crystal; space group; theory; result
padmaite (BiPdSe); -; DFT (r2SCAN); "superconducting gap Δ 0.032 meV; London magnetic penetration depth 82 nm; coherence length 1800 nm; electronic heat capacity coefficient renormalised by electron-phonon coupling 4.9 mJ/(K² mol of formula units); DOS at EF summed over both spin channels 0.49 per eV per atom; plasma frequency 2.9 eV"
Sc₄PdPt₂Zn; R3̄m, no. 166; PBEsol + SOC; "superconducting gap Δ 0.12 meV; London magnetic penetration depth 62 nm; coherence length 460 nm; electronic heat capacity coefficient renormalised by electron-phonon coupling 17 mJ/(K² mol of formula units); DOS at EF summed over both spin channels 0.59 per eV per atom; plasma frequency 3.9 eV"
ThMg2; Fd-3m; PBEsol + SOC; "superconducting gap Δ 0.071 meV; London magnetic penetration depth 73 nm; coherence length 730 nm; electronic heat capacity coefficient renormalised by electron-phonon coupling 8.0 mJ/(K² mol of formula units); DOS at EF summed over both spin channels 0.77 per eV per atom; plasma frequency 3.3 eV"
Mg2Ga5; I4/mmm; DFT (r2SCAN); "superconducting gap Δ 0.021 meV; London magnetic penetration depth 47 nm; coherence length 6400 nm; electronic heat capacity coefficient renormalised by electron-phonon coupling 4.7 mJ/(K² mol of formula units); DOS at EF summed over both spin channels 0.21 per eV per atom; plasma frequency 4.9 eV"
LaPdCuGe₂; I4̄m2, no. 119; DFT (r2SCAN); "superconducting gap Δ 0.028 meV; London magnetic penetration depth 43 nm; coherence length 4100 nm; electronic heat capacity coefficient renormalised by electron-phonon coupling 5.9 mJ/(K² mol of formula units); DOS at EF summed over both spin channels 0.36 per eV per atom; plasma frequency 5.4 eV"
Ti₅Ge₃N; P6₃/mcm, no. 193; DFT (r2SCAN); "superconducting gap Δ 0.036 meV; London magnetic penetration depth 92 nm; coherence length 1100 nm; electronic heat capacity coefficient renormalised by electron-phonon coupling 15 mJ/(K² mol of formula units); DOS at EF summed over both spin channels 0.50 per eV per atom; plasma frequency 2.5 eV"
SrCuSn₂; Cmcm, no. 63; DFT (r2SCAN); "superconducting gap Δ 0.061 meV; London magnetic penetration depth 51 nm; coherence length 1900 nm; electronic heat capacity coefficient renormalised by electron-phonon coupling 4.6 mJ/(K² mol of formula units); DOS at EF summed over both spin channels 0.34 per eV per atom; plasma frequency 4.7 eV"
SrAu₂Al₂; P4/nmm, no. 129; DFT (r2SCAN); "superconducting gap Δ 0.10 meV; London magnetic penetration depth 48 nm; coherence length 920 nm; electronic heat capacity coefficient renormalised by electron-phonon coupling 7.6 mJ/(K² mol of formula units); DOS at EF summed over both spin channels 0.43 per eV per atom; plasma frequency 5.0 eV"
LaPtGa₆; P4/mmm, no. 123; PBEsol + SOC; "superconducting gap Δ 0.059 meV; London magnetic penetration depth 54 nm; coherence length 1600 nm; electronic heat capacity coefficient renormalised by electron-phonon coupling 8.5 mJ/(K² mol of formula units); DOS at EF summed over both spin channels 0.31 per eV per atom; plasma frequency 4.4 eV"
skutterudite-type NiP₃; -; DFT (r2SCAN); "superconducting gap Δ 0.73 meV; spread in the pairing gap Δ 35 %; London magnetic penetration depth 91 nm; coherence length 53 nm; electronic heat capacity coefficient renormalised by electron-phonon coupling 7.4 mJ/(K² mol of formula units); DOS at EF summed over both spin channels 0.50 per eV per atom"
Sb2AsTe; R-3m; PBEsol + SOC; "superconducting gap Δ 1.1 meV; spread in the pairing gap Δ 40 %; London magnetic penetration depth 32 nm; coherence length 100 nm; electronic heat capacity coefficient renormalised by electron-phonon coupling 12 mJ/(K² mol of formula units); DOS at EF summed over both spin channels 0.60 per eV per atom"
SrPtSb; P-6m2; DFT (r2SCAN); "superconducting gap Δ 0.12 meV; London magnetic penetration depth 51 nm; coherence length 840 nm; electronic heat capacity coefficient renormalised by electron-phonon coupling 5.0 mJ/(K² mol of formula units); DOS at EF summed over both spin channels 0.46 per eV per atom; plasma frequency 4.8 eV"